DFT results

[revPBE] AlH3 (R-3c): volume of the unit cell (hexagonal axes) = 219.8 Å³, number of atoms in the cell = 24